First-principles data

Lu₄SnTe₄ in C2/m, no. 12
functional: r²SCAN
mean distance from the Lu site to its 6 nearest neighbours: 3.040 Å